Task: estimate the r2SCAN result for Fe2Pt (No. 62).
Answer: resistivity times mean free path along worst axis 14.7 ×10⁻¹⁶ Ω m² and spin polarisation of current 67 %

Task: estimate the r2SCAN result for Mg3Pd2In4 (No. 12).
Answer: resistivity times mean free path along worst axis 20.1 ×10⁻¹⁶ Ω m²

Q: What does r2SCAN give for CaCo2Ga2B (No. 123)?
A: The resistivity times mean free path along worst axis is 84.7 ×10⁻¹⁶ Ω m².

Task: estimate the r2SCAN result for Sc3PtC4 (Immm).
Answer: resistivity times mean free path along worst axis 82.1 ×10⁻¹⁶ Ω m²

Q: What does r2SCAN give for CaPd3Au2 (No. 191)?
A: The resistivity times mean free path along worst axis is 18.3 ×10⁻¹⁶ Ω m².

Task: estimate the r2SCAN result for Mg3Pt4Cu (P4/mmm).
Answer: resistivity times mean free path along worst axis 13.4 ×10⁻¹⁶ Ω m²

Q: What does r2SCAN give for YMg3Ni7Rh (No. 160)?
A: The resistivity times mean free path along worst axis is 15.6 ×10⁻¹⁶ Ω m² and the spin polarisation of current is 27 %.

Q: What does r2SCAN give for Ti6GaSb (No. 38)?
A: The resistivity times mean free path along worst axis is 32.3 ×10⁻¹⁶ Ω m².

Task: estimate the r2SCAN result for TaCoGe (No. 62).
Answer: resistivity times mean free path along worst axis 83.1 ×10⁻¹⁶ Ω m²

Q: What does r2SCAN give for Ti2PdC (Cmcm)?
A: The resistivity times mean free path along worst axis is 25.2 ×10⁻¹⁶ Ω m².

Task: estimate the r2SCAN+rVV10 result for BaCrSe3 (No. 20).
Answer: resistivity times mean free path along worst axis 177 ×10⁻¹⁶ Ω m²

Task: estimate the r2SCAN result for ErCo2Ge2 (No. 139).
Answer: resistivity times mean free path along worst axis 19.2 ×10⁻¹⁶ Ω m²